Calculated properties

Compound, Method, Work of separation [J/m2], d_min (film–substrate) [Å]
"CaMg2Sb2(0001) covered by tetragonal barium titanate (210), lattice match 2", r2SCAN+rVV10, 1.19, 1.90